DFT results

Q: What does DFT (r2SCAN) give for Ir7Pd2 in P-62m, No. 189?
A: The DOS within ~0.2 eV of EF is 1.282 states/eV per atom, the G_VRH is 70.36 GPa, the VRH-averaged elastic modulus E is 196.4 GPa, the elastic constant C11 is 414.5 GPa, the elastic constant C12 is 340.9 GPa and the elastic constant C13 is 182.8 GPa.

Q: What does DFT (r2SCAN) give for ZrPt5As in P4/mmm, No. 123?
A: The As quadrupolar coupling constant CQ (absolute value) is 31.5 MHz and the highest nuclear quadrupole resonance frequency of arsenic is 15.7 MHz.

Q: What does DFT (r2SCAN) give for ZrMn6Si6 in P6/mmm, No. 191?
A: The cell volume per atom is 13.0 A^3/atom.

Task: estimate the DFT (r2SCAN) result for Y2NiAl6Si4 in R-3m.
Answer: colour parameter L* 75, CIE a* 4, CIELAB yellow-blue coordinate b* 3 and chroma in the CIE L*a*b* colour space 6